Computed values

With r²SCAN, we obtain for orthorhombic AgPtRhO4 [Imma] a phonon contribution to the entropy (T = 50 K) of 14.0 J/(mol K), a phonon contribution to the entropy (T = 100 K) of 41.3 J/(mol K), a phonon contribution to the entropy (T = 200 K) of 93.8 J/(mol K), a phonon contribution to the entropy (T = 298 K) of 140.0 J/(mol K), a phonon contribution to the entropy (T = 600 K) of 244.3 J/(mol K) and a phonon contribution to the entropy (T = 1000 K) of 329.0 J/(mol K).
With r²SCAN, we obtain for orthorhombic Zr5NbRu6 [Immm] an energy above the convex hull of 17 meV/atom, a cohesion energy of 6.69 eV/atom, a density of states at the Fermi level of 0.41 per eV per atom, an unenhanced Sommerfeld coefficient γ of 11.6 mJ/(mol K²) and a ρ of 9.39 g/cm³.
With GGA-PBEsol, we obtain for InAl5As6 [C222] a wavenumber of the lowest-lying optical phonon at the Brillouin zone centre (negative if imaginary) of 64.41 cm-1, a relative permittivity ε_r (electronic contribution, averaged over directions) of 10.20, an isotropically averaged linear thermal expansion coefficient (TEC) at 300 K of 4.074 ppm/°C, a Grüneisen coefficient at a temperature of 300 K of 0.541, a heat capacity C_p at 300 K of 269.2 J/(mol K) and an absolute entropy at 298.15 K of 353.8 J/(mol K).
With PBEsol+DMFT, we obtain for tetragonal NbW2Au3 [P4/mmm] an electronic specific-heat coefficient γ of 13.020 mJ/(mol K²).
Calculations on tetragonal Ag2InAlSe4 [I-4] with r2SCAN+rVV10 yield a C_V,m at 50 K of 84.0 J/(mol K), a C_V,m at 100 K of 137.6 J/(mol K), a C_V,m at 200 K of 176.8 J/(mol K), a C_V,m at 298 K of 188.0 J/(mol K), a C_V,m at 600 K of 196.8 J/(mol K) and a C_V,m at 1000 K of 198.4 J/(mol K).
Calculations on Ba3Cu2Zn2As4 [P-3m1] with r2SCAN+rVV10 yield an energy above the convex hull of 21 meV/atom, a cohesion energy of 3.64 eV/atom, a density of states at the Fermi level of 0.03 per eV per atom, an unenhanced Sommerfeld coefficient γ of 0.7 mJ/(mol K²) and a ρ of 6.03 g/cm³.
With r²SCAN, we obtain for tetragonal Zr2TiInC [P4/mmm] an energy above the convex hull of 23 meV/atom, a cohesion energy of 5.86 eV/atom, a density of states at the Fermi level of 0.46 per eV per atom, an unenhanced Sommerfeld coefficient γ of 5.40 mJ/(mol K²) and a ρ of 6.64 g/cm³.
Calculations on Cd2Si2As3P [C2] with r²SCAN yield a phonon contribution to the entropy (T = 50 K) of 34.4 J/(mol K), a phonon contribution to the entropy (T = 100 K) of 90.4 J/(mol K), a phonon contribution to the entropy (T = 200 K) of 184.0 J/(mol K), a phonon contribution to the entropy (T = 298 K) of 251.2 J/(mol K), a phonon contribution to the entropy (T = 600 K) of 383.2 J/(mol K) and a phonon contribution to the entropy (T = 1000 K) of 483.2 J/(mol K).
With PBEsol+DMFT, we obtain for Ni2Se3 [R-3c] an electronic specific-heat coefficient γ of 7.165 mJ/(mol K²).
With a learned potential, harmonic, on a structure that the potential relaxed and DFT didn't, we obtain for Sr7Mg5Cd12As16 [P-3m1] (element: Mg) a MLIP ratio of the top to the bottom of the first phonon gap (1 if gapless) of 1.07, a zero-point vibrational energy (ZPVE) from a machine-learning interatomic potential of 24.9 meV/atom, a vibrational entropy at 298 K from a machine-learning potential of 1572 J/(mol K) and an average vibrational frequency of Mg from a machine-learning potential of 193 cm-1.
Calculations on tetragonal Y4Mg3Ni [P4/mmm] with r²SCAN yield an energy above the convex hull of 37 meV/atom, a cohesion energy of 3.43 eV/atom, a density of states at the Fermi level of 0.78 per eV per atom, an unenhanced Sommerfeld coefficient γ of 14.80 mJ/(mol K²) and a ρ of 3.99 g/cm³.
Calculations on Cu(IO3)2 [P21] with r²SCAN yield a phonon contribution to the entropy (T = 50 K) of 22.5 J/(mol K), a phonon contribution to the entropy (T = 100 K) of 67.5 J/(mol K), a phonon contribution to the entropy (T = 200 K) of 149.4 J/(mol K), a phonon contribution to the entropy (T = 298 K) of 213.3 J/(mol K), a phonon contribution to the entropy (T = 600 K) of 349.2 J/(mol K) and a phonon contribution to the entropy (T = 1000 K) of 458.1 J/(mol K). When Cu(IO3)2 (phase not stated) is measured, the standard entropy is 218 J/(mol K) (298 K).
Calculations on B2 YCu with r²SCAN yield an isotropically averaged linear thermal expansion coefficient (TEC) at 300 K of 13.09 ppm/°C, a Grüneisen coefficient at a temperature of 300 K of 1.483, a heat capacity C_p at 300 K of 50.30 J/(mol K) and an absolute entropy at 298.15 K of 85.96 J/(mol K).
Calculations on MgZr2Rh5B2 [P4/mbm] with r²SCAN yield an energy above the convex hull of 21 meV/atom, a cohesion energy of 6.10 eV/atom, a density of states at the Fermi level of 0.31 per eV per atom, an unenhanced Sommerfeld coefficient γ of 7.2 mJ/(mol K²) and a ρ of 9.00 g/cm³.
With PBEsol+DMFT, we obtain for cubic Mo3W [Pm-3n] an electronic specific-heat coefficient γ of 4.680 mJ/(mol K²).
With r2SCAN+rVV10, we obtain for monoclinic BaBi2O4 [C2/m] a C_V,m at 50 K of 49.0 J/(mol K), a C_V,m at 100 K of 88.2 J/(mol K), a C_V,m at 200 K of 129.5 J/(mol K), a C_V,m at 298 K of 149.1 J/(mol K), a C_V,m at 600 K of 167.3 J/(mol K) and a C_V,m at 1000 K of 171.5 J/(mol K).
With r²SCAN, we obtain for rhombohedral potassium metaantimonate (KSbO3) [R-3] a phonon contribution to the entropy (T = 50 K) of 8.0 J/(mol K), a phonon contribution to the entropy (T = 100 K) of 28.5 J/(mol K), a phonon contribution to the entropy (T = 200 K) of 70.0 J/(mol K), a phonon contribution to the entropy (T = 298 K) of 104.5 J/(mol K), a phonon contribution to the entropy (T = 600 K) of 179.5 J/(mol K) and a phonon contribution to the entropy (T = 1000 K) of 240.5 J/(mol K).
Calculations on tetragonal VRuCoCd [P4mm] with PBEsol+DMFT yield an electronic specific-heat coefficient γ of 7.176 mJ/(mol K²).
Calculations on trigonal InGaPAs [P3m1] with r²SCAN yield an absolute entropy at 298.15 K of 128.68 J/(mol K).
With PET-MAD, harmonic, at constant volume, on a structure that the potential relaxed and DFT didn't, we obtain for monoclinic Ga2Te [C2/m] a harmonic heat capacity at 298 K by a learned potential of 71.7 J/(mol K).
With r²SCAN, we obtain for tetragonal YFeBN [P4/nmm] an energy above the convex hull of 41 meV/atom, a cohesion energy of 6.03 eV/atom, a density of states at the Fermi level of 0.40 per eV per atom, an unenhanced Sommerfeld coefficient γ of 3.80 mJ/(mol K²) and a ρ of 6.09 g/cm³.
With r²SCAN, we obtain for tetragonal La2Rh3CuAl4 [P-4m2] an energy above the convex hull of 79 meV/atom, a cohesion energy of 5.01 eV/atom, a density of states at the Fermi level of 0.68 per eV per atom, an unenhanced Sommerfeld coefficient γ of 15.9 mJ/(mol K²) and a ρ of 6.67 g/cm³.
With PBEsol+DMFT, we obtain for MgTiPt4Ga2 [Amm2] (on the lattice of MgScPt4Ga2) an electronic specific-heat coefficient γ of 7.328 mJ/(mol K²).
With a learned potential, quasi-harmonic to first order, at constant pressure, on a structure that the potential relaxed and DFT didn't, we obtain for cubic MgMnNi4Ge2 [Fd-3m] a constant-pressure heat capacity at 300 K from a machine-learning potential of 193.6 J/(mol K).
With r2SCAN+DMFT at 600 K with a fixed double counting, we obtain for MAX-phase Ti2GaC a relative DMFT spectral weight of the magnetic ions at the poorer gap edge (taken as 0 for no gap or a gap set by a wide band) of 0.00 % and an electronic heat capacity coefficient by DMFT of 3.04 mJ/(mol K²).
With r²SCAN, we obtain for monoclinic Y2Pt2BiSb [Pm] an energy above the convex hull of 1 meV/atom, a cohesion energy of 5.33 eV/atom, a density of states at the Fermi level of 0.003 per eV per atom, an unenhanced Sommerfeld coefficient γ of 0.042 mJ/(mol K²), a ρ of 10.17 g/cm³ and a heat of formation with spin-orbit effects included of -1.221 eV/atom.
With r2SCAN+rVV10, we obtain for Ta2MoTe6 [Cm] an energy above the convex hull of 25 meV/atom, a cohesion energy of 4.55 eV/atom, a density of states at the Fermi level of 0.55 per eV per atom, an unenhanced Sommerfeld coefficient γ of 11.70 mJ/(mol K²), a ρ of 8.46 g/cm³ and a heat of formation with spin-orbit effects included of -0.359 eV/atom.
Calculations on Mn3Al9Si [P63/mmc] with r²SCAN yield an energy above the convex hull of 0.0 meV/atom, a cohesion energy of 3.83 eV/atom, a density of states at the Fermi level of 0.38 per eV per atom, an unenhanced Sommerfeld coefficient γ of 11.6 mJ/(mol K²) and a ρ of 3.90 g/cm³.
Calculations on tetragonal Ti3Co5Al2 [P4/mmm] (under biaxial strain of +1.2% in the (001) plane) with PBEsol+DMFT yield an electronic specific-heat coefficient γ of 35.35 mJ/(mol K²).
With r²SCAN, we obtain for Heusler Ni2ZnGe an energy above the convex hull of 49 meV/atom, a cohesion energy of 3.87 eV/atom, a density of states at the Fermi level of 0.44 per eV per atom, an unenhanced Sommerfeld coefficient γ of 4.16 mJ/(mol K²) and a ρ of 8.99 g/cm³.
Calculations on orthorhombic Ru2CuAl [Pmmm] (constrained to the Pt2CuAl lattice) with PBEsol+DMFT yield an electronic specific-heat coefficient γ of 19.128 mJ/(mol K²).
With r²SCAN, we obtain for cubic ScRhAuZn [F-43m] an energy above the convex hull of 116 meV/atom, a cohesion energy of 4.25 eV/atom, a density of states at the Fermi level of 0.55 per eV per atom, an unenhanced Sommerfeld coefficient γ of 5.20 mJ/(mol K²), a ρ of 10.64 g/cm³ and a heat of formation with spin-orbit effects included of -0.673 eV/atom.